Computed values

compound, symmetry, functional, result
Zr3O, P6_322, GGA-PBEsol, volume of the conventional unit cell (8 atoms) 139.2 Å³; volume per atom 17.40 Å³
KSn, Cmcm, r²SCAN, volume of the conventional unit cell 327.9 Å³; number of formula units Z 4
Hg3Pd, Cmcm, r²SCAN, volume of the conventional unit cell (Z = 4) 353.3 Å³
Rb2Sn2O3, R-3m, r²SCAN, volume of the conventional unit cell (hexagonal axes) 489.3 Å³; number of atoms in the cell 21
hexagonal boron nitride, -, GFN1-xTB (tight binding), volume of the conventional unit cell (Z = 2) 37.33 Å³; volume per atom 9.332 Å³
MoCo, P4/mmm, r²SCAN, volume of the conventional unit cell (2 atoms) 25.34 Å³; volume per atom 12.67 Å³
ilmenite-type lithium tantalate, -, r²SCAN, "volume of the conventional unit cell (hexagonal axes, 30 atoms) 335.7 Å³; volume per atom 11.19 Å³"
Co3Te4, Fd-3m, MACE-MPA-0 (machine-learned potential), volume of the conventional unit cell (56 atoms) 1180 Å³
CrB-type yttrium monosilicide, -, HSE, volume of the conventional unit cell 172.3 Å³; number of formula units Z 4
WPtCu2O6, R-3, PET-OMat-S (machine-learned potential), "volume of the conventional unit cell (hexagonal axes, 30 atoms) 329.1 Å³"
Hf4AlN5, P3m1, r²SCAN, volume of the conventional unit cell 115.4 Å³; number of formula units Z 1; volume per atom 11.54 Å³
Al5Ag3, Pmmm, r²SCAN, volume of the conventional unit cell (Z = 1) 132.2 Å³; volume per atom 16.53 Å³
Sr4Se3, R-3m, rev-vdW-DF2, "volume of the conventional unit cell (hexagonal axes, 21 atoms) 717.1 Å³"
BiPb2I, R-3m, r²SCAN+rVV10, "volume of the conventional unit cell (hexagonal axes, Z = 3) 441.8 Å³"
WSb2, Fdd2, GGA-PBE, volume of the conventional unit cell (Z = 16) 1134 Å³; volume per atom 23.62 Å³
La2Cu3Ga, Fmmm, r²SCAN, volume of the conventional unit cell 1038 Å³; number of formula units Z 8
TcCd7Ag16Si8Te8Se24, Cm, r²SCAN, volume of the conventional unit cell (128 atoms) 3456 Å³
K2SnHfSe4, Imma, r²SCAN, volume of the conventional unit cell 893.3 Å³; number of atoms in the cell 32
V2ZnN, P63/mmc, r²SCAN, volume of the conventional unit cell 92.80 Å³; number of formula units Z 2; volume per atom 11.60 Å³
InAuS2, R-3m, r²SCAN, volume of the conventional unit cell (hexagonal axes) 286.8 Å³; number of atoms in the cell 12
Rh2LaB2O, I4/mmm, rev-vdW-DF2, volume of the conventional unit cell 153.9 Å³; number of formula units Z 2; volume per atom 12.83 Å³
LaAl4, I4/mmm, GGA-PBEsol, volume of the conventional unit cell (Z = 2) 207.2 Å³
NaLaHf2O6, P4/mmm, GGA-PBE, volume of the conventional unit cell (10 atoms) 138.2 Å³
Li2Na2AsBr, R3m, GGA-PBE, "volume of the conventional unit cell (hexagonal axes, Z = 3) 471.2 Å³"